DFT results

Co3PtNi2 (No. 10) (+0.75% uniaxial strain along [010]) was studied in PBEsol+DMFT, where its γ equals 111.78 mJ/(mol K²).
Within PBEsol+DMFT, CoPdNi3 (No. 44) is found to have a γ of 132.75 mJ/(mol K²).
V3Te2 (No. 139) was studied in PBEsol+DMFT, where its γ equals 11.420 mJ/(mol K²).
Within PBEsol+DMFT, TiNi3 (No. 69) is found to have a γ of 8.468 mJ/(mol K²).